r²SCAN run on tetragonal AuAg6Pt (P4/mmm, tetragonal) finished: energy above hull = 7 meV/atom, cohesive energy = 3.34 eV/atom, states at Fermi level = 0.22 per eV per atom, unenhanced Sommerfeld coefficient = 4.08 mJ/(mol K²), density = 12.73 g/cm³, formation energy with spin-orbit coupling = -0.036 eV/atom
r2SCAN+U run on ZnMnCr2F8 (C2/m) finished: isochoric heat capacity (50 K) = 52 J/(mol K), isochoric heat capacity (100 K) = 133 J/(mol K), isochoric heat capacity (200 K) = 223 J/(mol K), isochoric heat capacity (298 K) = 258 J/(mol K), isochoric heat capacity (600 K) = 288 J/(mol K), isochoric heat capacity (1000 K) = 295 J/(mol K)
r2SCAN+rVV10 run on Cs2Pa2NpSe6 (C2/m) finished: energy above hull = 38 meV/atom, cohesive energy = 4.97 eV/atom, states at Fermi level = 0.28 per eV per atom, unenhanced Sommerfeld coefficient = 7.2 mJ/(mol K²), density = 6.01 g/cm³, formation energy with spin-orbit coupling = -1.638 eV/atom
r²SCAN run on orthorhombic ReTb3O7 (Amm2, orthorhombic) finished: isochoric heat capacity (50 K) = 44 J/(mol K), isochoric heat capacity (100 K) = 101 J/(mol K), isochoric heat capacity (200 K) = 178 J/(mol K), isochoric heat capacity (298 K) = 218 J/(mol K), isochoric heat capacity (600 K) = 257 J/(mol K), isochoric heat capacity (1000 K) = 267 J/(mol K)
PBEsol+DMFT run on Co2Ir2Ru, (0001) thin film, thickness: approx. 10 Å, indexing: ordered cell, substitution: Cu for outermost Ir finished: electronic heat capacity coefficient γ = 33.165 mJ/(mol K²)
PET-OMat, harmonic, on a structure that the potential relaxed and DFT didn't run on rhombohedral Cr2SiOSe4 (R3m, rhombohedral) finished: ratio of the lowest phonon gap's upper edge to its lower (1 if there is no gap) by a learned potential = 1.05, zero-point energy by a learned potential = 44.9 meV per atom, vibrational entropy at 298 K by a learned potential = 240.8 J/(mol K)
r²SCAN run on Y3FeZn (C2/m) finished: energy above hull = 92 meV/atom, cohesive energy = 3.78 eV/atom, states at Fermi level = 0.73 per eV per atom, unenhanced Sommerfeld coefficient = 8.60 mJ/(mol K²), density = 5.14 g/cm³
PET-MAD, harmonic, at constant volume, on a structure that the potential relaxed and DFT didn't run on Y2ZrGeTe6 (Fdd2) finished: harmonic heat capacity at 298 K by a learned potential = 243 J/(mol K)
r²SCAN run on tetragonal In2ZrY (P4/mmm, tetragonal) finished: energy above hull = 38 meV/atom, cohesive energy = 4.14 eV/atom, states at Fermi level = 0.65 per eV per atom, unenhanced Sommerfeld coefficient = 6.08 mJ/(mol K²), density = 7.12 g/cm³
PBEsol+DMFT run on tetragonal Pt5Co (P4/mmm, tetragonal) finished: electronic heat capacity coefficient γ = 70.50 mJ/(mol K²)
PBEsol+DMFT run on NiSc (Cmcm) finished: electronic heat capacity coefficient γ = 3.828 mJ/(mol K²)
PBEsol+DMFT run on orthorhombic InPdTi (Cmcm, orthorhombic), in the unit cell of HfPdIn finished: electronic heat capacity coefficient γ = 10.536 mJ/(mol K²)